Stillinger-Weber (force field) predicts that Zn2Cd4SeTe5 in P3m1 (-1.5% biaxial strain in the (0001) plane) (remark: without LO-TO splitting) has a highest phonon wavenumber at q = 0 (without LO–TO splitting) of 291 cm-1.

N12 predicts that AuRhO2 in P63/mmc, hexagonal (remark: without LO-TO splitting) has a highest phonon wavenumber at q = 0 (without LO–TO splitting) of 624 cm-1.

r2SCAN+D3(BJ) predicts that BaCaBiTaO6 in R3 (remark: without LO-TO splitting) has a highest phonon wavenumber at q = 0 (without LO–TO splitting) of 771 cm-1.

r2SCAN+U predicts that lithium chromium pyrophosphate in P21, monoclinic (remark: without LO-TO splitting) has a highest phonon wavenumber at q = 0 (without LO–TO splitting) of 1221 cm-1.